Simulation summary

CaMg$_{3}$Se$_{4}$ (Cm) by GGA-PBEsol => lowest optical phonon at the zone centre (negative if imaginary) 39.74 cm⁻¹, mean electronic relative permittivity 4.641, long-wavelength refractive index (mean over directions) 2.154
Ta2NbRu (P4/mmm) by PET-OMAD-S (machine-learned potential) => lowest optical phonon at the zone centre (negative if imaginary) 115.0 cm⁻¹
LaCuO$_{2}$ (P6$_{3}$/mmc), under biaxial strain of +1% in the (0001) plane by r²SCAN => lowest optical phonon at the zone centre (negative if imaginary) 34.35 cm⁻¹, mean lattice thermal conductivity at 300 K 11.68 W/(m K), lattice thermal conductivity across the c axis at 300 K 10.97 W/(m K), lattice thermal conductivity along the c axis at 300 K 13.09 W/(m K), mean lattice thermal conductivity at 300 K with a single isotope of each element 11.72 W/(m K)
NbIrZn (Cmcm) by GGA-PBEsol => lowest optical phonon at the zone centre (negative if imaginary) 80.40 cm⁻¹
CsMg$_{2}$Cd$_{2}$As$_{3}$ (P4mm) by PET-MAD-S 1.6+D3(BJ) (machine-learned potential) => lowest optical phonon at the zone centre (negative if imaginary) 46.77 cm⁻¹
CsCaCO$_{3}$F (P$\bar{6}$m2) by SevenNet-l3i5 (machine-learned potential) => lowest optical phonon at the zone centre (negative if imaginary) -107.3 cm⁻¹
AlSb (aluminum antimonide) (Cmcm) by SG4 => lowest optical phonon at the zone centre (negative if imaginary) 60.46 cm⁻¹
MoB$_{3}$ (molybdenum triboride) (R$\bar{3}$m), under biaxial strain of +0.8% in the (0001) plane by HSE12s => lowest optical phonon at the zone centre (negative if imaginary) 264.8 cm⁻¹